Computed values

Calculations on orthorhombic Co2ZrSi2 (Fmmm) with PBEsol yield a conventional cell volume of 262.9 Å³ and a number of formula units Z of 4. With SevenNet-l3i5 (machine-learned potential), we obtain for cubic KSrZrNbO6 (F-43m) a unit cell volume (Z = 4) of 563.9 Å³ and a volume per atom of 14.10 Å³. Calculations on tetragonal ordered LiGa1.5Al0.5AsTe2 (P-4m2) with r2SCAN+rVV10 yield a unit cell volume (12 atoms) of 321.2 Å³. With PBE, we obtain for CuPt-ordered In2AsSb a cell volume V (hexagonal axes) of 401.8 Å³, a number of formula units Z of 3 and a volume per atom of 33.48 Å³. With PBE, we obtain for orthorhombic ordered In0.8Al0.2P0.8As0.2 (Imm2) a volume of the conventional unit cell of 515.2 Å³ and a number of atoms in the cell of 20. With LDA, we obtain for rhombohedral yttrium tribromide (YBr3) (R-3) a volume of the conventional unit cell (hexagonal axes) of 760.8 Å³, a number of atoms in the cell of 24 and a volume per atom of 31.70 Å³. With r2SCAN, we obtain for trigonal LiTl3Lu2Cd3Zn3Mn2S13 (P3m1) a cell volume V (Z = 1) of 621.5 Å³. With PET-OMat-S (machine-learned potential), we obtain for BaCd3Se4 (Pm-3m) a unit cell volume (Z = 1) of 223.6 Å³.